Compound & Space group & Theory & Unit-cell volume [Å³] & Number of atoms in the cell \\
\hline
CSi$_2$O$_6$ & C222, orthorhombic & PBEsol & 208.8 & 18 \\